DFT results

Calculations on RuTe$_{7}$S$_{4}$O$_{28}$ (P1) with r2SCAN+rVV10 (remark: the magnetic order is undecided) yield a net magnetic moment of 2.0 μB/formula unit.
With r2SCAN meta-GGA, we obtain for MnLi$_{15}$PO$_{7}$ (P1) a net magnetic moment per formula unit of 0.00 μB.
With r2SCAN+rVV10, we obtain for ZrK$_{16}$Si$_{7}$Se$_{8}$S$_{16}$ (Cm) a total spin moment of 0.00 μB/formula unit.
Calculations on TiSmGe (I4/mmm) with r2SCAN meta-GGA (remark: 4f moments left out) yield a net magnetic moment of 1.96 μB/formula unit.
With DFT (PBE), we obtain for RuZrSrBaO$_{6}$ (F$\bar{4}$3m) (remark: another spin order may be lower) a magnetic moment of 1.96 μB per formula unit.
Calculations on IrMgO$_{4}$ (P2/c) with DFT (PBEsol) yield a total spin moment of 0.00 μB per formula unit.
With DFT (PBEsol), we obtain for Sc$_{3}$Lu$_{2}$Ge$_{3}$ (P6$_{3}$/mcm) a net magnetic moment of 0.00 μB/formula unit.
With r2SCAN meta-GGA, we obtain for Be$_{2}$CuPt (Cmme) a magnetic moment of 0.00 μB per formula unit.
Calculations on Fe$_{2}$N$_{2}$H$_{6}$O$_{3}$ (R32) with r2SCAN meta-GGA yield a total spin moment per formula unit of 0.00 μB.
Calculations on Heusler MnCo2Si (Fm-3m) with SCAN yield a total spin moment of 5.00 μB per formula unit.
Calculations on CdAl4B7 (P-3m1) with r2SCAN meta-GGA yield a net magnetic moment of 0.00 μB/formula unit.
With r2SCAN+rVV10, we obtain for Li2SnSe3 (P-31m) a magnetic moment of 0.00 μB per formula unit.
With r2SCAN+rVV10, we obtain for In$_{5}$LaI$_{8}$ (I$\bar{4}$) a magnetic moment of 0.00 μB/formula unit.
Calculations on ReTiS$_{3}$Se (P3m1) with rVV10 (remark: another spin order may be lower) yield a net magnetic moment of 0.54 μB per formula unit.
With r2SCAN meta-GGA, we obtain for Al$_{8}$NiTi$_{4}$ (Cmmm) a total magnetic moment per formula unit of 0.00 μB.
Calculations on BiMnNa (P4/nmm) with r2SCAN+rVV10 yield a net magnetic moment per formula unit of 0.00 μB.
With BEEF-vdW, we obtain for ferric oxychloride (FeOCl) (Pmmn) (remark: in its own antiferromagnetic order) a net magnetic moment of 0.00 μB per formula unit.
Calculations on iron monoboride (FeB) (Cmcm) with DFT (PBE) yield a net magnetic moment per formula unit of 0.00 μB.
With r2SCAN+rVV10, we obtain for UTl$_{2}$Cl$_{4}$F$_{2}$ (C2/m) a net magnetic moment per formula unit of 0.00 μB.
Calculations on TaTiSi (Fmmm) with r2SCAN meta-GGA yield a total magnetic moment per formula unit of 0.00 μB.
With r2SCAN+rVV10, we obtain for CuGdBaTeSe$_{2}$ (Cmcm) a total spin moment of 0.00 μB per formula unit.
With HSE06 hybrid DFT, we obtain for ZnLaSbO (P4/nmm) a net magnetic moment of 0.00 μB per formula unit.
With r2SCAN+U, we obtain for V$_{2}$CrFe$_{2}$LiO$_{8}$ (C222$_{1}$) a net moment of 3.00 μB/formula unit.
Calculations on Nb$_{2}$Ta$_{3}$NiN$_{6}$ (P$\bar{6}$m2) with r2SCAN meta-GGA (remark: the magnetic order is undecided) yield a total magnetic moment of 0.00 μB/formula unit.
Calculations on mercury(II) molybdate (HgMoO$_{4}$) (C2/c) with r2SCAN meta-GGA yield a magnetic moment per formula unit of 0.00 μB.
Calculations on tetragonal WO3 (P4/ncc) with r2SCAN+rVV10 yield a magnetic moment of 0.00 μB per formula unit.
With r2SCAN meta-GGA, we obtain for Cu$_{4}$KS$_{3}$ (P4/mmm) a net moment of 0.00 μB per formula unit.
With r2SCAN meta-GGA, we obtain for PbSr$_{2}$Rb$_{2}$Te (P4mm) a magnetic moment of 0.00 μB/formula unit.
With r2SCAN+rVV10, we obtain for Sc$_{2}$PoS$_{2}$ (Immm) a net moment per formula unit of 0.00 μB.
Calculations on AuCoO$_{2}$ (P6$_{3}$/mmc) with r2SCAN meta-GGA yield a net moment per formula unit of 0.00 μB.
With DFT (PBEsol), we obtain for Fe3SnAl2 (P4/mmm) (remark: another spin order may be lower) a magnetic moment of 1.13 μB/formula unit.
With MS2, we obtain for Co$_{2}$Fe (P$\bar{3}$m1) a magnetic moment of 5.97 μB per formula unit.